Cs2LiMoBr6 in Fm-3m
functional: r²SCAN+U+rVV10 shifted to the HSE06 gap
direct-transition absorption onset at α = 10 × 10⁴ cm⁻¹: 3.97 eV
direct optical absorption coefficient α at λ = 589 nm: 0.00 per μm
limiting efficiency of a 0.5-micrometre-thick solar cell based on the direct absorption spectrum: 1.1 %

ordered spinel Li₂Mn₃NiO₈
functional: r²SCAN+U shifted to the HSE06 gap
direct-transition absorption onset at α = 10 × 10⁴ cm⁻¹: 3.77 eV
direct optical absorption coefficient α at λ = 589 nm: 0.00 per μm
limiting efficiency of a 0.5-micrometre-thick solar cell based on the direct absorption spectrum: 0.8 %

Ba3SrO4 in Pm-3m
functional: r²SCAN shifted to the HSE06 gap
direct-transition absorption onset at α = 10 × 10⁴ cm⁻¹: 4.86 eV
direct optical absorption coefficient α at λ = 589 nm: 0.00 per μm
limiting efficiency of a 0.5-micrometre-thick solar cell based on the direct absorption spectrum: 0.7 %

Na3Ga3Te2O12 in Ia-3d
functional: r²SCAN shifted to the HSE06 gap
direct-transition absorption onset at α = 10 × 10⁴ cm⁻¹: 5.07 eV
direct optical absorption coefficient α at λ = 589 nm: 0.00 per μm
limiting efficiency of a 0.5-micrometre-thick solar cell based on the direct absorption spectrum: 0.0 %